With r²SCAN, we obtain for YCu2In5 [Immm, orthorhombic] a cell volume per atom of 22 Å3/atom.